{"formula": "ZrMoWO8", "sg": "P3m1, no. 156", "xc": "LDA", "remark": "doubtful: it includes the strain energy of another functional's geometry", "excess enthalpy over a mechanical mixture of P-3m1 ZrMo2O8 and P-3m1 ZrW2O8 [meV/atom]": 0.209}